{"compound": "Ca2Pt2Al", "space_group": "Immm", "system": "-0.75% uniaxial strain along [001]", "method": "r2SCAN", "maximum first-shell Al–neighbour separation r_max [angstrom]": 2.522, "mean strain normal to the load axis [%]": 0.163}